First-principles data

La2O2Te in I4/mmm, tetragonal, (101)-oriented surface, outermost layer La, subsurface O by r2SCAN meta-GGA → outer atoms move out from slab middle (La) -0.23 Å
cubic NbN, (331)-oriented surface, outermost layer a half layer of Nb, subsurface N by r2SCAN meta-GGA → outer atoms move out from slab middle (Nb) -0.34 Å
Na2LiGaAs2 in Cmce, orthorhombic, (110)-oriented surface, outermost layer Na, subsurface As and Ga by r2SCAN meta-GGA → outer atoms move out from slab middle (Na) -0.11 Å
CsCu2Br3 in Cmcm, (110) surface, ending in Br over Cs by r2SCAN+rVV10 → outer atoms move out from slab middle (Br) -0.04 Å
ordered Hg0.4Cd0.6Se0.2S0.8 in I-4m2, tetragonal, (100)-oriented surface, outermost layer Hg2Cd3SeS4, subsurface Hg2Cd3SeS4 by r2SCAN+rVV10 → outer atoms move out from slab middle (Hg) -0.52 Å, outer atoms move out from slab middle (Cd) -0.50 Å, outer atoms move out from slab middle (Se) 0.35 Å, outer atoms move out from slab middle (S) 0.14 Å
DyAu3Al7 in R-3c, rhombohedral, (0001)-oriented surface, outermost layer a half layer of Dy, subsurface 3 Al by r2SCAN meta-GGA → outer atoms move out from slab middle (Dy) -0.21 Å
MgTi2O2(PO4)2 in P2_1/c, monoclinic, (100)-oriented surface, outermost layer a half layer of Mg, subsurface O by r2SCAN meta-GGA → outer atoms move out from slab middle (Mg) -1.11 Å
Sr2ScAlSe5 in Cmc21, (100) surface, ending in half a plane of Sr2ScAlSe5 over Sr2ScAlSe5 by r2SCAN+rVV10 → outer atoms move out from slab middle (Sr) -0.17 Å, outer atoms move out from slab middle (Al) -0.36 Å, outer atoms move out from slab middle (Sc) -0.53 Å
Ca2CuF8 in C2/m, (20-1) surface, ending in F over F and Ca by r2SCAN meta-GGA (remark: The electron affinity lies outside the usual range, so it may be wrong) → outer atoms move out from slab middle (F) 0.19 Å
stibnite Sb2S3 in Pnma, orthorhombic, (201)-oriented surface, outermost layer S, subsurface 2 Sb by r2SCAN+rVV10 → outer atoms move out from slab middle (S) -0.11 Å
NiIr in C2/m, monoclinic, (100)-oriented surface, outermost layer NiIr, subsurface NiIr by r2SCAN meta-GGA → outer atoms move out from slab middle (Ni) 0.01 Å, outer atoms move out from slab middle (Ir) -0.04 Å
CaCTeO5 in Pbca, (011) surface, ending in Ca over CaTeO by r2SCAN meta-GGA → outer atoms move out from slab middle (Ca) -0.34 Å
Rb2Se5 in P2_12_12_1, orthorhombic, (001)-oriented surface, outermost layer Se, subsurface RbSe by r2SCAN+rVV10 → outer atoms move out from slab middle (Se) -0.04 Å
Rb2Cu2TiS4 in P4_2/mcm, tetragonal, (001)-oriented surface, outermost layer a half layer of Rb, subsurface 2 S by r2SCAN meta-GGA (remark: The ionisation energy lies outside the usual range, so it may be wrong) → outer atoms move out from slab middle (Rb) -0.45 Å
Ba2PtZn3 in Fmmm, (111) surface, ending in 2 Zn over 2 Ba by r2SCAN meta-GGA → outer atoms move out from slab middle (Zn) -0.22 Å
In2SeS2 in I41md, (100) surface, ending in half a plane of S over In by r2SCAN+rVV10 → outer atoms move out from slab middle (S) -0.54 Å
L21 Pd2ZrIn, (100)-oriented surface, outermost layer a half layer of Pd, subsurface ZrIn by r2SCAN meta-GGA → outer atoms move out from slab middle (Pd) -0.23 Å
monoclinic Dy2O3, (20-1)-oriented surface, outermost layer O, subsurface O and 2 Dy by r2SCAN meta-GGA → outer atoms move out from slab middle (O) -0.08 Å
Li2Ca in Fd-3m, cubic, (111)-oriented surface, outermost layer a half layer of Li, subsurface Ca by r2SCAN meta-GGA → outer atoms move out from slab middle (Li) -0.10 Å
Y5In3 in P6_3/mcm, hexagonal, (10-11)-oriented surface, outermost layer Y, subsurface In by r2SCAN meta-GGA → outer atoms move out from slab middle (Y) -0.52 Å
C36H34N2NiO6 in P-1, triclinic, (01-1)-oriented surface, outermost layer H, subsurface H (out of C2OH), H, CH, H, H (out of CH2), C2H (out of C3H2), C (out of CN), N (out of CN), CH (out of C3H2), CH (out of CH2), H, C, C2O (out of C2OH) and 3 H by r2SCAN+rVV10 → outer atoms move out from slab middle (H) -2.25 Å
SrCaSn(PO4)2 in P2_1/m, monoclinic, (001)-oriented surface, outermost layer Sn, subsurface O by r2SCAN meta-GGA → outer atoms move out from slab middle (Sn) 0.04 Å
rock-salt VN in Fm-3m, cubic, (311)-oriented surface, outermost layer a half layer of V, subsurface N by r2SCAN meta-GGA → outer atoms move out from slab middle (V) -0.33 Å
hexagonal Laves phase MgIr2, (0001)-oriented surface, outermost layer a half layer of Ir, subsurface Mg by r2SCAN meta-GGA → outer atoms move out from slab middle (Ir) 0.00 Å
Ba2VSe4 in P2_1/m, monoclinic, (001)-oriented surface, outermost layer Ba, subsurface Se by r2SCAN+rVV10 → outer atoms move out from slab middle (Ba) -0.35 Å
bcc Al, (111)-oriented surface, outermost layer Al, subsurface Al by r2SCAN meta-GGA → outer atoms move out from slab middle (Al) -0.20 Å
YIrSi in Pnma, (101) surface, ending in Y2Si over Ir by r2SCAN meta-GGA → outer atoms move out from slab middle (Si) -0.13 Å, outer atoms move out from slab middle (Y) 0.01 Å
Sr2Cu(PO4)2 in C2/m, monoclinic, (20-1)-oriented surface, outermost layer Sr, subsurface O by r2SCAN meta-GGA → outer atoms move out from slab middle (Sr) -0.38 Å
ThCr2Si2-type BaRu2As2 in I4/mmm, tetragonal, (103)-oriented surface, outermost layer Ru, subsurface As by r2SCAN meta-GGA → outer atoms move out from slab middle (Ru) -0.20 Å
SrEr2O4 in Pnma, orthorhombic, (100)-oriented surface, outermost layer a half layer of Sr, subsurface O by r2SCAN meta-GGA → outer atoms move out from slab middle (Sr) -0.16 Å
ordered ScRh2In0.5Al0.5 in P4/mmm, tetragonal, (101)-oriented surface, outermost layer a half layer of Sc, subsurface Rh by r2SCAN meta-GGA → outer atoms move out from slab middle (Sc) -0.21 Å
C12H16CaK2N12O16 in C2/m, monoclinic, (11-1)-oriented surface, outermost layer H, subsurface O by r2SCAN+rVV10 → outer atoms move out from slab middle (H) -0.04 Å